[PBE] YbB₆ (ytterbium boride) (Pm3̄m): magnetic moment = 0.00 μB per formula unit
[r2SCAN+U] Mg4Ni3O5(OH)2F2 (P3m1): magnetic moment = 0.03 μB per formula unit
[r2SCAN] V6CN (C2): magnetic moment = 0.00 μB per formula unit
[r2SCAN+rVV10] Hf-Bi compound Hf₂Bi (I4/mmm): magnetic moment = 0.00 μB per formula unit